Calculated properties

cubic Ti4Rh4Sb3As (space group P-43m, cubic) | HSE | cell volume (12 atoms): 217.2 Å³
LiLuP2S6 (space group C2/c) | r²SCAN+rVV10 | cell volume (Z = 4): 897.2 Å³
tetragonal ScZrSi2As2 (space group P4mm, tetragonal) | SG4 | cell volume (Z = 1): 105.6 Å³ | volume per atom: 17.61 Å³
monoclinic Li8SrCaB4O12 (space group P2/m, monoclinic) | GGA-PBE | cell volume: 275.1 Å³ | number of atoms in the cell: 26
orthorhombic W2B3 (space group Imm2, orthorhombic) | N12 | cell volume (Z = 2): 97.54 Å³
monoclinic Ge2SiN4 (space group Cc, monoclinic) | GGA-PBEsol | cell volume (Z = 4): 300.0 Å³
orthorhombic Mg4CdSe5 (space group Cmc21, orthorhombic) | r²SCAN+rVV10 | cell volume: 1058 Å³ | number of formula units Z: 4
A15 Mo3Ge (space group Pm-3n) | r²SCAN | cell volume (Z = 2): 120.0 Å³ | volume per atom: 15.00 Å³
hexagonal In2GaAlS6 (space group P-6m2, hexagonal) | PET-MAD-S 1.6 (machine-learned potential) | cell volume: 209.2 Å³ | number of formula units Z: 1
rhombohedral NiAu (space group R-3m, rhombohedral) | PET-OMat-S (machine-learned potential) | cell volume (hexagonal axes, Z = 3): 87.15 Å³
trigonal BaSr2Fe2PbO9 (space group P-3m1, trigonal) | GGA-PBEsol | cell volume (Z = 1): 187.9 Å³
trigonal CsLiHgF6 (space group P312, trigonal) | PET-MAD-S 1.6 (machine-learned potential) | cell volume: 167.5 Å³ | number of atoms in the cell: 9
orthorhombic AuCu2GeTe4 (space group Fmm2, orthorhombic) | r²SCAN | cell volume (32 atoms): 876.8 Å³
rhombohedral In6AlP3Sb4 (space group R3m, rhombohedral) | PET-OMat-S (machine-learned potential) | cell volume (hexagonal axes): 1309 Å³ | number of formula units Z: 3 | volume per atom: 31.17 Å³
rhombohedral CaFeBi2O6 (space group R3, rhombohedral) | DFT-LDA | cell volume (hexagonal axes, Z = 3): 375.9 Å³
orthorhombic Rh2Sn3Si (space group Fmm2, orthorhombic) | r²SCAN | cell volume (24 atoms): 440.2 Å³
monoclinic MnInIBr2 (space group P21/m, monoclinic) | r²SCAN+U+rVV10 | cell volume (Z = 2): 347.0 Å³
tetragonal ZrGeTe (space group P4/nmm, tetragonal) | GGA-PBEsol | cell volume (Z = 2): 126.4 Å³
monoclinic K3NaN4Cl2 (space group Cm, monoclinic) | optB88-vdW | cell volume: 429.8 Å³ | number of atoms in the cell: 20
tetragonal CdMgS2 (space group P4/mmm, tetragonal) | HSE | cell volume: 76.34 Å³ | number of formula units Z: 1
rhombohedral CsAu3 (space group R-3, rhombohedral) | r²SCAN | cell volume (hexagonal axes, Z = 6): 785.3 Å³ | volume per atom: 32.72 Å³
RbTlGa2Cl8 (space group R-3) | r²SCAN+rVV10 | cell volume (hexagonal axes): 1047 Å³ | number of atoms in the cell: 36 | volume per atom: 29.07 Å³
orthorhombic KCNTe (space group Pbcm, orthorhombic) | r²SCAN | cell volume (Z = 4): 413.8 Å³
tetragonal ZrIr2Au (space group P4/mmm, tetragonal) | OFR2 | cell volume: 63.90 Å³ | number of atoms in the cell: 4
trigonal CrW3C2N2 (space group P3m1, trigonal) | HSE | cell volume (Z = 1): 76.71 Å³
orthorhombic SrFe2O4 (space group Cmc21, orthorhombic) | r²SCAN | cell volume: 786.8 Å³ | number of formula units Z: 8 | volume per atom: 14.05 Å³
triclinic Li2W2O7 (space group P-1, triclinic) | GGA-PBEsol | cell volume: 271.7 Å³ | number of atoms in the cell: 22
CoMn3Te4 (space group P-3m1) | PET-OMat-S (machine-learned potential) (remark: not the ground state) | cell volume (Z = 1): 172.6 Å³
hcp Ta (space group P63/mmc, hexagonal) | MACE-MPA-0 (machine-learned potential) | cell volume: 37.12 Å³ | number of atoms in the cell: 2 | volume per atom: 18.56 Å³
tetragonal SrNbRuAs2 (space group I-4m2, tetragonal) | r²SCAN | cell volume (10 atoms): 212.3 Å³ | volume per atom: 21.23 Å³
monoclinic Si6GeSn5 (space group Cm, monoclinic) | SCAN | cell volume (24 atoms): 667.6 Å³
tetragonal Rb4InBr5 (space group I4, tetragonal) | r²SCAN+rVV10 | cell volume: 779.0 Å³ | number of atoms in the cell: 20